Calculations on antisite Ca on the Ba sublattice (CaBa) in Ba2CaWO6 [I4/m, no. 87] with r2SCAN with HSE06 band edges yield a zero-phonon line for electron capture in charge state +1 of 3.47 eV, a lattice reorganization energy λ (e⁻ capture, initial q = +1) of 1.45 eV, a mean energy of the phonons coupled to electron capture by a center of charge +1 of 52 meV, a Huang–Rhys factor (lower bound) for electron capture in the +1 charge state of 27.7, a configuration-coordinate crossing-point barrier for electron capture by the +1 charge state of 0.70 eV and an emission peak energy for radiative electron capture in charge state +1 of 2.02 eV.
Calculations on interstitial Rb in Rb2ThF6 [P-62m] with r2SCAN with HSE06 band edges (remark: further charges may be stable) yield a zero-phonon line for hole capture in charge state 0 of 7.13 eV, a lattice reorganization energy λ (h⁺ capture, initial q = 0) of 1.45 eV, a mean energy of the phonons coupled to hole capture by a centre of charge 0 of 47 meV, a lower limit on the Huang–Rhys factor for hole capture by a center of charge 0 of 30.9, a classical NMP hole-capture barrier (initial charge state 0) of 5.57 eV and an emission maximum assuming radiative hole capture by a center of charge 0 of 5.68 eV.
Calculations on a vacancy on the S sublattice (VS) in 6H-ZnS (2b site (1/3, 2/3, 0.29)) with r2SCAN with HSE06 band edges yield a zero-phonon line for hole capture in charge state +1 of 2.04 eV, a lattice reorganization energy λ (h⁺ capture, initial q = +1) of 1.14 eV, a mean energy of the phonons coupled to hole capture by a centre of charge +1 of 18 meV, a lower limit on the Huang–Rhys factor for hole capture by a center of charge +1 of 64.6, a classical NMP hole-capture barrier (initial charge state +1) of 0.18 eV and an emission maximum assuming radiative hole capture by a center of charge +1 of 0.90 eV.
Calculations on a vacancy on the O sublattice (VO) in Ba2Ga6O11 [Pnnm, no. 58] (8h site at (0.18, 0.55, 0.16)) with r2SCAN with HSE06 band edges (remark: further charges may be stable) yield a zero-phonon line for hole capture in charge state 0 of 2.68 eV, a lattice reorganization energy λ (h⁺ capture, initial q = 0) of 1.24 eV, a mean energy of the phonons coupled to hole capture by a centre of charge 0 of 52 meV, a lower limit on the Huang–Rhys factor for hole capture by a center of charge 0 of 23.7, a classical NMP hole-capture barrier (initial charge state 0) of 0.42 eV and an emission maximum assuming radiative hole capture by a center of charge 0 of 1.44 eV.
Calculations on Sn vacancy in Mg2SnSiAs4 [I-4] with r2SCAN+rVV10 with HSE06 band edges (remark: further charges may be stable) yield a zero-phonon line for electron capture in charge state +1 of 1.26 eV, a lattice reorganization energy λ (e⁻ capture, initial q = +1) of 0.56 eV, a mean energy of the phonons coupled to electron capture by a center of charge +1 of 22 meV, a Huang–Rhys factor (lower bound) for electron capture in the +1 charge state of 25.4, a configuration-coordinate crossing-point barrier for electron capture by the +1 charge state of 0.22 eV and an emission peak energy for radiative electron capture in charge state +1 of 0.70 eV.
With r2SCAN with HSE06 band edges, we obtain for Mg vacancy in MgZnO2 [R-3m] a zero-phonon line for electron capture in charge state -1 of 3.10 eV, a lattice reorganization energy λ (e⁻ capture, initial q = -1) of 0.83 eV, a mean energy of the phonons coupled to electron capture by a center of charge -1 of 67 meV, a Huang–Rhys factor (lower bound) for electron capture in the -1 charge state of 12.5, a configuration-coordinate crossing-point barrier for electron capture by the -1 charge state of 1.55 eV and an emission peak energy for radiative electron capture in charge state -1 of 2.27 eV.
Calculations on Ba incorporated on the K sublattice (BaK) in K2Zr(BO3)2 [R-3m, no. 166] with r2SCAN with HSE06 band edges (remark: further charges may be stable) yield a zero-phonon line for hole capture in charge state 0 of 4.41 eV, a lattice reorganization energy λ (h⁺ capture, initial q = 0) of 0.98 eV, a mean energy of the phonons coupled to hole capture by a centre of charge 0 of 105 meV, a lower limit on the Huang–Rhys factor for hole capture by a center of charge 0 of 9.4, a classical NMP hole-capture barrier (initial charge state 0) of 2.97 eV and an emission maximum assuming radiative hole capture by a center of charge 0 of 3.42 eV.
With r2SCAN+rVV10 with HSE06 band edges, we obtain for a vacancy on the O sublattice (VO) in C8H12Br2O4 [P2_1/c, no. 14] (reduced coordinates (0.12, 0.07, 0.11), position 4e) (remark: Its formation energy is below zero at every Fermi level, so either the crystal takes up this defect in bulk, or a competing phase that would limit it isn't listed) a zero-phonon line for hole capture in charge state -1 of 4.62 eV, a lattice reorganization energy λ (h⁺ capture, initial q = -1) of 1.60 eV, a mean energy of the phonons coupled to hole capture by a centre of charge -1 of 55 meV, a lower limit on the Huang–Rhys factor for hole capture by a center of charge -1 of 29.2, a classical NMP hole-capture barrier (initial charge state -1) of 1.43 eV and an emission maximum assuming radiative hole capture by a center of charge -1 of 3.03 eV.
Calculations on a native O interstitial (O_i) in CaCu2O4 [I4_1/a, no. 88] with r2SCAN with HSE06 band edges yield a zero-phonon line for electron capture in charge state +1 of 1.52 eV, a lattice reorganization energy λ (e⁻ capture, initial q = +1) of 0.63 eV, an emission peak energy for radiative electron capture in charge state +1 of 0.90 eV and an emission linewidth at 300 K for electron capture by the +1 charge state of 0.48 eV.
Calculations on Y incorporated on the Si sublattice (YSi) in 3C-SiC [F-43m, no. 216] with DD-RSH-CAM yield a zero-phonon line for electron capture in charge state 0 of 1.30 eV, a lattice reorganization energy λ (e⁻ capture, initial q = 0) of 0.53 eV, a mean energy of the phonons coupled to electron capture by a center of charge 0 of 71 meV, a Huang–Rhys factor (lower bound) for electron capture in the 0 charge state of 7.5, a configuration-coordinate crossing-point barrier for electron capture by the 0 charge state of 0.28 eV and an emission peak energy for radiative electron capture in charge state 0 of 0.77 eV.
With r2SCAN with HSE06 band edges, we obtain for antisite Ge on the La sublattice (GeLa) in La3CuGeS7 [P6_3, no. 173] a zero-phonon line for electron capture in charge state 0 of 2.06 eV, a lattice reorganization energy λ (e⁻ capture, initial q = 0) of 0.36 eV, a mean energy of the phonons coupled to electron capture by a center of charge 0 of 22 meV, a Huang–Rhys factor (lower bound) for electron capture in the 0 charge state of 16.1, a configuration-coordinate crossing-point barrier for electron capture by the 0 charge state of 2.01 eV and an emission peak energy for radiative electron capture in charge state 0 of 1.70 eV.
Calculations on a native O interstitial (O_i) in Ra2In2O5 [Ima2, no. 46] with r2SCAN with HSE06 band edges (remark: further charges may be stable) yield a zero-phonon line for electron capture in charge state -1 of 0.84 eV, a lattice reorganization energy λ (e⁻ capture, initial q = -1) of 0.93 eV, a mean energy of the phonons coupled to electron capture by a center of charge -1 of 38 meV, a Huang–Rhys factor (lower bound) for electron capture in the -1 charge state of 24.3 and a configuration-coordinate crossing-point barrier for electron capture by the -1 charge state of 0.00 eV.
With r2SCAN with HSE06 band edges, we obtain for Al on Zr's site in Fr2ZrW3O12 [C2] (remark: further charges may be stable) a zero-phonon line for electron capture in charge state 0 of 3.35 eV.
Calculations on Zr on Sm's site in RbSmO2 [R-3m] with r2SCAN with HSE06 band edges (remark: further charges may be stable) yield a zero-phonon line for hole capture in charge state 0 of 4.65 eV, a lattice reorganization energy λ (h⁺ capture, initial q = 0) of 0.88 eV, a mean energy of the phonons coupled to hole capture by a centre of charge 0 of 57 meV, a lower limit on the Huang–Rhys factor for hole capture by a center of charge 0 of 15.5, a classical NMP hole-capture barrier (initial charge state 0) of 4.03 eV and an emission maximum assuming radiative hole capture by a center of charge 0 of 3.77 eV.
With r2SCAN with HSE06 band edges, we obtain for In on Zn's site in Cs3ZnH5 [I4/mcm] (remark: further charges may be stable) a zero-phonon line for hole capture in charge state -1 of 2.64 eV, a lattice reorganization energy λ (h⁺ capture, initial q = -1) of 1.01 eV, a mean energy of the phonons coupled to hole capture by a centre of charge -1 of 93 meV, a classical NMP hole-capture barrier (initial charge state -1) of 0.66 eV, an emission maximum assuming radiative hole capture by a center of charge -1 of 1.63 eV and a luminescence band width at 300 K for capture of a hole by the defect with charge -1 of 0.74 eV.
With r2SCAN with HSE06 band edges, we obtain for Mg incorporated on the Ga sublattice (MgGa) in rhombohedral GaF3 (remark: further charges may be stable) a zero-phonon line for electron capture in charge state 0 of 4.72 eV, a lattice reorganization energy λ (e⁻ capture, initial q = 0) of 2.22 eV, a mean energy of the phonons coupled to electron capture by a center of charge 0 of 42 meV, a Huang–Rhys factor (lower bound) for electron capture in the 0 charge state of 53.1, a configuration-coordinate crossing-point barrier for electron capture by the 0 charge state of 0.71 eV and an emission peak energy for radiative electron capture in charge state 0 of 2.51 eV.
With r2SCAN with HSE06 band edges, we obtain for antisite Sr on the Y sublattice (SrY) in SrY2O4 [Fd-3m, no. 227] (remark: further charges may be stable) a zero-phonon line for electron capture in charge state 0 of 4.37 eV, a lattice reorganization energy λ (e⁻ capture, initial q = 0) of 0.90 eV, a mean energy of the phonons coupled to electron capture by a center of charge 0 of 44 meV, a Huang–Rhys factor (lower bound) for electron capture in the 0 charge state of 20.3, a configuration-coordinate crossing-point barrier for electron capture by the 0 charge state of 3.35 eV and an emission peak energy for radiative electron capture in charge state 0 of 3.47 eV.
With r2SCAN+rVV10 with HSE06 band edges, we obtain for a native La interstitial (La_i) in La4N2Se3 [C2/c, no. 15] (remark: further charges may be stable) a zero-phonon line for hole capture in charge state +2 of 1.88 eV, a lattice reorganization energy λ (h⁺ capture, initial q = +2) of 0.23 eV, a mean energy of the phonons coupled to hole capture by a centre of charge +2 of 37 meV, a lower limit on the Huang–Rhys factor for hole capture by a center of charge +2 of 6.1 and an emission maximum assuming radiative hole capture by a center of charge +2 of 1.65 eV.
Calculations on Mn incorporated on the Ca sublattice (MnCa) in ordered CaSe0.2S0.8 [C2/m, no. 12] (lattice site 4i, frac. coords [0.4, 0, 0.6]) with r2SCAN with HSE06 band edges yield a zero-phonon line for electron capture in charge state +1 of 2.64 eV.
With r2SCAN with HSE06 band edges, we obtain for Ni incorporated on the Be sublattice (NiBe) in ordered BeTe0.5Se0.5 [I-42d, no. 122] a zero-phonon line for hole capture in charge state -1 of 1.73 eV, a lattice reorganization energy λ (h⁺ capture, initial q = -1) of 0.18 eV, a mean energy of the phonons coupled to hole capture by a centre of charge -1 of 46 meV, a lower limit on the Huang–Rhys factor for hole capture by a center of charge -1 of 3.9, a classical NMP hole-capture barrier (initial charge state -1) of 3.31 eV and an emission maximum assuming radiative hole capture by a center of charge -1 of 1.55 eV.
With r2SCAN with HSE06 band edges, we obtain for a vacancy on the Ti sublattice (VTi) in ordered PbZr0.4Ti0.6O3 [Pmm2, no. 25] (2h site at (0.5, 0.31, 0.45)) a zero-phonon line for electron capture in charge state 0 of 2.54 eV, a lattice reorganization energy λ (e⁻ capture, initial q = 0) of 1.14 eV, a mean energy of the phonons coupled to electron capture by a center of charge 0 of 106 meV, a configuration-coordinate crossing-point barrier for electron capture by the 0 charge state of 0.43 eV, an emission peak energy for radiative electron capture in charge state 0 of 1.40 eV and an emission linewidth at 300 K for electron capture by the 0 charge state of 0.83 eV.
Calculations on Y incorporated on the Ba sublattice (YBa) in Ba3AlF9 [Pnma, no. 62] (crystallographic site 4c, frac. coords. [0.17, 0.25, 0.54]) with r2SCAN with HSE06 band edges (remark: further charges may be stable) yield a zero-phonon line for hole capture in charge state -1 of 8.03 eV, a lattice reorganization energy λ (h⁺ capture, initial q = -1) of 1.80 eV, an emission maximum assuming radiative hole capture by a center of charge -1 of 6.23 eV and a luminescence band width at 300 K for capture of a hole by the defect with charge -1 of 0.75 eV.
With r2SCAN with HSE06 band edges, we obtain for Sn incorporated on the Bi sublattice (SnBi) in Bi2TeO6 [P2_1/c, no. 14] a zero-phonon line for electron capture in charge state 0 of 2.51 eV, a lattice reorganization energy λ (e⁻ capture, initial q = 0) of 1.16 eV, a mean energy of the phonons coupled to electron capture by a center of charge 0 of 49 meV, a Huang–Rhys factor (lower bound) for electron capture in the 0 charge state of 23.8, a configuration-coordinate crossing-point barrier for electron capture by the 0 charge state of 0.39 eV and an emission peak energy for radiative electron capture in charge state 0 of 1.35 eV.
With r2SCAN+rVV10 with HSE06 band edges, we obtain for Au vacancy in K3Au3Sb2 [R-3m] a zero-phonon line for hole capture in charge state -1 of 0.71 eV, a lattice reorganization energy λ (h⁺ capture, initial q = -1) of 0.15 eV, a mean energy of the phonons coupled to hole capture by a centre of charge -1 of 10 meV, a lower limit on the Huang–Rhys factor for hole capture by a center of charge -1 of 14.7, a classical NMP hole-capture barrier (initial charge state -1) of 0.52 eV and an emission maximum assuming radiative hole capture by a center of charge -1 of 0.56 eV.